CaNiS2O8 (C2/m); r2SCAN+U; electrons per atom (filled shells, Ni 3d): 8.2; band centre from the valence band top (filled shells, Ni 3d): -2.37 eV; electrons per atom (filled shells, S 3p): 1.2; band centre from the valence band top (filled shells, S 3p): -6.41 eV; electrons per atom (filled shells, O 2p): 5.0; band centre from the valence band top (filled shells, O 2p): -3.19 eV
Ta2Sr3O2N4 (I4/mmm); r2SCAN; electrons per atom (filled shells, Ta 5d): 2.7; band centre from the Fermi level (filled shells, Ta 5d): -4.69 eV; electrons per atom (filled shells, O 2p): 5.1; band centre from the Fermi level (filled shells, O 2p): -5.54 eV; electrons per atom (filled shells, N 2p): 4.4; band centre from the Fermi level (filled shells, N 2p): -3.12 eV
Al2Ir2Si (P-3m1); r2SCAN; electrons per atom (filled shells, Ir 5d): 8.2; band centre from the Fermi level (filled shells, Ir 5d): -3.45 eV; electrons per atom (filled shells, Al 3p): 2.1; band centre from the Fermi level (filled shells, Al 3p): -4.07 eV; electrons per atom (filled shells, Si 3p): 2.6; band centre from the Fermi level (filled shells, Si 3p): -4.92 eV
MnSb3P6O24 (P1); r2SCAN+U; electrons per atom (filled shells, P 3p): 1.0; band centre from the valence band top (filled shells, P 3p): -6.45 eV; electrons per atom (filled shells, O 2p): 5.0; band centre from the valence band top (filled shells, O 2p): -4.09 eV
UTlBr6 (Cc); r2SCAN+rVV10; electrons per atom (filled shells, Br 4p): 5.2; band centre from the valence band top (filled shells, Br 4p): -1.71 eV
Pb3TeO4I2 (Amm2); r2SCAN; electrons per atom (filled shells, Pb 6s): 1.9; band centre from the valence band top (filled shells, Pb 6s): -6.12 eV; electrons per atom (filled shells, Pb 6p): 1.1; band centre from the valence band top (filled shells, Pb 6p): -3.15 eV; electrons per atom (filled shells, Te 5s): 1.4; band centre from the valence band top (filled shells, Te 5s): -9.21 eV
Sr3TeSe2 (P-3m1); r2SCAN+rVV10; electrons per atom (filled shells, Te 5s): 1.8; band centre from the valence band top (filled shells, Te 5s): -9.62 eV; electrons per atom (filled shells, Te 5p): 5.4; band centre from the valence band top (filled shells, Te 5p): -1.18 eV; electrons per atom (filled shells, Se 4p): 5.5; band centre from the valence band top (filled shells, Se 4p): -1.69 eV
CaPdAu3 (Cmcm); r2SCAN; electrons per atom (filled shells, Pd 4d): 9.5; band centre from the Fermi level (filled shells, Pd 4d): -2.58 eV; electrons per atom (filled shells, Au 5d): 9.8; band centre from the Fermi level (filled shells, Au 5d): -4.37 eV
SnPtPdSr (R3m); r2SCAN; electrons per atom (filled shells, Sn 5p): 3.1; band centre from the Fermi level (filled shells, Sn 5p): -3.17 eV
Au6Pd5Ni (Immm); r2SCAN; electrons per atom (filled shells, Ni 3d): 8.7; band centre from the Fermi level (filled shells, Ni 3d): -1.72 eV; electrons per atom (filled shells, Pd 4d): 9.4; band centre from the Fermi level (filled shells, Pd 4d): -2.11 eV; electrons per atom (filled shells, Au 5d): 9.7; band centre from the Fermi level (filled shells, Au 5d): -4.15 eV
Au2AgRhSc4 (R-3m); r2SCAN; electrons per atom (filled shells, Au 5d): 9.6; band centre from the Fermi level (filled shells, Au 5d): -5.37 eV
Ga4Au3PtY2 (P-4m2); r2SCAN; electrons per atom (filled shells, Y 4d): 2.0; band centre from the Fermi level (filled shells, Y 4d): -2.52 eV; electrons per atom (filled shells, Pt 5d): 9.0; band centre from the Fermi level (filled shells, Pt 5d): -3.47 eV; electrons per atom (filled shells, Au 5d): 9.5; band centre from the Fermi level (filled shells, Au 5d): -5.53 eV
Ag2RhLa6C (P21/c); r2SCAN; electrons per atom (filled shells, La 5d): 2.1; band centre from the Fermi level (filled shells, La 5d): -1.63 eV; electrons per atom (filled shells, La 4f): 0.2; band centre from the Fermi level (filled shells, La 4f): -1.60 eV; electrons per atom (filled shells, Rh 4d): 8.3; band centre from the Fermi level (filled shells, Rh 4d): -2.83 eV
C12H20O2 (P21); r2SCAN+rVV10; electrons per atom (filled shells, C 2p): 3.0; band centre from the valence band top (filled shells, C 2p): -4.34 eV; electrons per atom (filled shells, H 1s): 0.7; band centre from the valence band top (filled shells, H 1s): -4.86 eV; electrons per atom (filled shells, O 2p): 4.7; band centre from the valence band top (filled shells, O 2p): -3.65 eV
BaCuMnSe3 (Cmcm); r2SCAN; electrons per atom (filled shells, Ba 5p): 6.0; band centre from the Fermi level (filled shells, Ba 5p): -13.09 eV; electrons per atom (filled shells, Cu 3d): 9.7; band centre from the Fermi level (filled shells, Cu 3d): -2.23 eV; electrons per atom (filled shells, Mn 3d): 5.3; band centre from the Fermi level (filled shells, Mn 3d): -3.36 eV
Cd2HgSeS2 (Cmc21); r2SCAN+rVV10; electrons per atom (filled shells, Hg 5d): 10; band centre from the valence band top (filled shells, Hg 5d): -6.21 eV; electrons per atom (filled shells, Cd 4d): 10; band centre from the valence band top (filled shells, Cd 4d): -7.86 eV; electrons per atom (filled shells, Se 4p): 5.1; band centre from the valence band top (filled shells, Se 4p): -1.98 eV
IrNi3Ca2Sb4 (P-4m2); r2SCAN; electrons per atom (filled shells, Sb 5p): 3.8; band centre from the Fermi level (filled shells, Sb 5p): -3.95 eV
V4CrMnO12 (P1); r2SCAN+U; electrons per atom (filled shells, Mn 3d): 5.1; band centre from the valence band top (filled shells, Mn 3d): -3.47 eV; electrons per atom (filled shells, Cr 3d): 4.0; band centre from the valence band top (filled shells, Cr 3d): -3.76 eV; electrons per atom (filled shells, V 3d): 2.9; band centre from the valence band top (filled shells, V 3d): -5.49 eV
RuCaF6 (R-3); r2SCAN; electrons per atom (filled shells, Ru 4d): 5.5; band centre from the valence band top (filled shells, Ru 4d): -4.15 eV; electrons per atom (filled shells, F 2p): 5.6; band centre from the valence band top (filled shells, F 2p): -4.87 eV
Sn2Cu2Mg2La (R-3m); r2SCAN; electrons per atom (filled shells, La 5d): 2.3; band centre from the Fermi level (filled shells, La 5d): -2.22 eV; electrons per atom (filled shells, La 4f): 0.1; band centre from the Fermi level (filled shells, La 4f): -1.79 eV; electrons per atom (filled shells, Cu 3d): 9.8; band centre from the Fermi level (filled shells, Cu 3d): -3.28 eV
PaLa2Cs2Se6 (C2/m); r2SCAN+rVV10; electrons per atom (filled shells, Cs 5p): 6.0; band centre from the valence band top (filled shells, Cs 5p): -9.50 eV; electrons per atom (filled shells, La 5d): 1.7; electrons per atom (filled shells, La 4f): 0.2; band centre from the valence band top (filled shells, La 4f): -2.33 eV; electrons per atom (filled shells, Pa 6d): 2.4
C19H14Cl3N2ORh (P-1); r2SCAN+rVV10; electrons per atom (filled shells, C 2p): 2.7; band centre from the valence band top (filled shells, C 2p): -5.13 eV; electrons per atom (filled shells, O 2p): 4.4; band centre from the valence band top (filled shells, O 2p): -6.31 eV; electrons per atom (filled shells, Cl 3p): 5.3; band centre from the valence band top (filled shells, Cl 3p): -2.68 eV
NpCe3Rb3S8 (R-3m); r2SCAN+rVV10; electrons per atom (filled shells, Np 5f): 3.9; band centre from the valence band top (filled shells, Np 5f): -1.76 eV; electrons per atom (filled shells, S 3p): 4.7; band centre from the valence band top (filled shells, S 3p): -3.01 eV
Y8NSe3S4 (R-3m); r2SCAN; electrons per atom (filled shells, S 3p): 4.7; band centre from the Fermi level (filled shells, S 3p): -5.33 eV
Ge2SiO6 (C2/c); r2SCAN; electrons per atom (filled shells, Ge 4s): 0.5; band centre from the valence band top (filled shells, Ge 4s): -7.70 eV; electrons per atom (filled shells, Ge 4p): 1.0; band centre from the valence band top (filled shells, Ge 4p): -4.21 eV; electrons per atom (filled shells, Si 3p): 0.9; band centre from the valence band top (filled shells, Si 3p): -3.93 eV
MnTaZr2 (P4mm); r2SCAN; electrons per atom (filled shells, Zr 4d): 3.2; band centre from the Fermi level (filled shells, Zr 4d): -1.55 eV; electrons per atom (filled shells, Ta 5d): 4.0; band centre from the Fermi level (filled shells, Ta 5d): -2.18 eV; electrons per atom (filled shells, Mn 3d): 6.0; band centre from the Fermi level (filled shells, Mn 3d): -1.60 eV
Sc8MgS4 (I4/m); r2SCAN; electrons per atom (filled shells, Sc 3d): 2.0; band centre from the Fermi level (filled shells, Sc 3d): -1.78 eV; electrons per atom (filled shells, S 3p): 4.7; band centre from the Fermi level (filled shells, S 3p): -5.34 eV
BiTeSe4 (P2/m); r2SCAN+rVV10; electrons per atom (filled shells, Se 4p): 4.4; band centre from the Fermi level (filled shells, Se 4p): -2.34 eV
Na2CrCO7P (P21/m); r2SCAN+U; electrons per atom (filled shells, O 2p): 5.0; band centre from the valence band top (filled shells, O 2p): -3.32 eV
U3Al2Si3 (I4cm); r2SCAN; electrons per atom (filled shells, U 6d): 2.9; band centre from the Fermi level (filled shells, U 6d): -2.78 eV; electrons per atom (filled shells, U 5f): 2.9; band centre from the Fermi level (filled shells, U 5f): -0.63 eV; electrons per atom (filled shells, Al 3p): 1.8; band centre from the Fermi level (filled shells, Al 3p): -3.33 eV
RuAlBa2O6 (R-3m); r2SCAN; electrons per atom (filled shells, Ba 5p): 5.9; band centre from the valence band top (filled shells, Ba 5p): -10.83 eV; electrons per atom (filled shells, Al 3p): 0.6; band centre from the valence band top (filled shells, Al 3p): -4.37 eV; electrons per atom (filled shells, Ru 4d): 5.7; band centre from the valence band top (filled shells, Ru 4d): -4.05 eV
RuNiScY (P4mm); r2SCAN; electrons per atom (filled shells, Y 4d): 2.2; band centre from the Fermi level (filled shells, Y 4d): -2.19 eV; electrons per atom (filled shells, Sc 3d): 1.8; band centre from the Fermi level (filled shells, Sc 3d): -2.12 eV; electrons per atom (filled shells, Ni 3d): 8.9; band centre from the Fermi level (filled shells, Ni 3d): -1.85 eV